First-principles data

ordered As0.5P1.5Bi [Cm, #8] was studied in DFT (LDA) (remark: doubtful: it relaxed to a cell whose proportions differ from the given one's by over 8%), where its volume of the conventional unit cell equals 290.2 Å³ and its number of atoms in the cell equals 12. CaSr4 [R-3m] was studied in DFT-r2SCAN, where its volume of the unit cell (hexagonal axes) equals 798.0 Å³ and its number of formula units Z equals 3. Within DFT-r2SCAN, Zn5Hg2STe6 [R3m, #160] is found to have a volume of the unit cell (hexagonal axes, 42 atoms) of 1223 Å³ and a volume per atom of 29.11 Å³. Within r²SCAN+U, Fe4P7O24 [P-1, #2] is found to have a cell volume (70 atoms) of 885.5 Å³. Within DFT-PBEsol, RuMoHf2 [P4/mmm, #123] is found to have a unit cell volume of 67.98 Å³ and a number of atoms in the cell of 4. Within DFT (LDA), CuAgHgSnS4 [I-4] is found to have a volume of the conventional unit cell of 347.2 Å³, a number of formula units Z of 2 and a volume per atom of 21.70 Å³. Ba3MgTi2O8 [P-3m1] was studied in r²SCANh, where its unit cell volume (Z = 1) equals 215.6 Å³ and its volume per atom equals 15.40 Å³. ScLaRb2S4 [P-3m1, #164] was studied in SCAN+rVV10, where its cell volume (8 atoms) equals 217.6 Å³. Within DFT-HSE06, Ag16Al15SbSe8S24 [P1] is found to have a volume of the conventional unit cell of 1438 Å³, a number of formula units Z of 1 and a volume per atom of 22.47 Å³. Within DFT-r2SCAN, Nb2W3 [R-3m, #166] is found to have a unit-cell volume (hexagonal axes) of 249.6 Å³ and a number of atoms in the cell of 15. Within DFT-r2SCAN, Zr3Os3SiB2 [P-62m] is found to have a cell volume (Z = 1) of 128.7 Å³ and a volume per atom of 14.30 Å³. Within DFT-r2SCAN, KFeF3 [Pm-3m] is found to have a unit-cell volume (Z = 1) of 69.20 Å³. Cu2HgGeS3Te [Cm] was studied in PET-MAD-S 1.6 (machine-learned potential), where its cell volume V (16 atoms) equals 350.8 Å³ and its volume per atom equals 21.93 Å³. Within DFT-r2SCAN, HfPa2SiN2 [P6_3/mmc, #194] is found to have a unit cell volume (12 atoms) of 189.8 Å³. Within r²SCAN+rVV10, AlGa2Te3 [C2/m, #12] is found to have a unit cell volume of 741.1 Å³ and a number of formula units Z of 4. Within PET-MAD-S 1.6 (machine-learned potential), InPdY [F-43m, #216] is found to have a unit-cell volume of 294.2 Å³ and a number of formula units Z of 4.